Simulation summary

At the isotropic Eliashberg theory in r2SCAN level, Os3TcZr4 (space group #229) shows a superconducting critical temperature Tc (isotropic Migdal–Eliashberg, r2SCAN) of 0.0 K.
According to r2SCAN+rVV10, Ga4SeS5 (space group #1) has a crystal density of 3.95 g/cm³, an energy relative to the most stable decomposition products of 4 meV atom⁻¹ and an energy of cohesion of 3.81 eV per atom.
At the the learned potential PET-MAD, at its own relaxed structure and not DFT's level, LaTi2Ru2Si (space group Cmcm) shows a MLIP-relaxed volume of 18.50 A^3/atom, a ML-potential energy of formation for structures optimised with the same potential of -0.703 eV per atom and a MLIP energy above competing phases (MLIP-relaxed structures) of 136 meV atom⁻¹.
At the r2SCAN+U level, CoSr3O5 (space group #160) shows a magnetization M of 0.0 μ_B/atom.
Experiment gives Sb2O3 (orthorhombic, Pccn) an optical gap of 3.3 eV. Experiment gives Sb2O3 (phase not stated) a density of 5.75 g/cm³ (specific gravity of pigment). According to HSE06+D3, Sb2O3 (space group #36) has a computed minimum direct band gap of 3.78 eV, a crystal density of 5.84 g/cm³ and an energy relative to the most stable decomposition products of 20 meV atom⁻¹.
According to DFT (r2SCAN), PdK2TeO5 (space group #63) has a magnetization M of 0.0 μ_B/atom.
According to r2SCAN+rVV10, KRbCl2F2 (space group #107) has a magnetization M of 0.0 μ_B/atom.
According to r2SCAN+rVV10, Ru4La8I3 (space group #166) has a crystal density of 6.37 g/cm³, an energy relative to the most stable decomposition products of 55 meV atom⁻¹, an energy of cohesion of 5.03 eV per atom and a N(EF) of 0.50 per eV per atom.